Computed values

PBE0 gives Ca2ZnSi2O7 [P-421m] a volume of the unit cell (24 atoms) of 307.2 Å³.
GGA-PBEsol predicts that CoCu8 [I4/mmm] has a cell volume V (Z = 2) of 201.6 Å³.
rev-vdW-DF2 gives C6Br3I3 [C2/c] a cell volume V (48 atoms) of 1176 Å³.
GGA-PBEsol predicts that TaSiC2 [P3m1] has a cell volume V (12 atoms) of 145.8 Å³ and a volume per atom of 12.15 Å³.
r²SCAN predicts that CrTi4N5 [I4/mmm] has a unit cell volume (Z = 2) of 187.4 Å³.
SevenNet-l3i5 (machine-learned potential) predicts that SrAl2ZrO6 [P4/mmm] has a unit cell volume of 103.2 Å³ and a number of formula units Z of 1.
r²SCAN predicts that InNbO4 [Cmcm] has a unit cell volume of 355.5 Å³, a number of atoms in the cell of 24 and a volume per atom of 14.81 Å³.
r²SCAN predicts that CaPr2YZn2 [P4/mmm] has a unit-cell volume of 175.3 Å³, a number of formula units Z of 1 and a volume per atom of 29.22 Å³.